PET-OMat-S (machine-learned potential) predicts that Cd1 Co1 Rh1 Sc1 (space group #44) has a maximum zone-centre phonon frequency ω_max of the modelled cell of 217.7 1/cm.

r2SCAN+U predicts that F1 Gd1 Mo1 O4 (space group #14) (remark: the magnetic order is undecided) has a net spin moment of 0.00 Bohr magnetons per atom.

optB86b-vdW gives KTlO (space group C2/m) a ΔE_f of -1.08 eV per atom.

r²SCAN predicts that La2Pt3CuSi4 (space group P-4m2) has a ΔE_f of -1.06 eV per atom.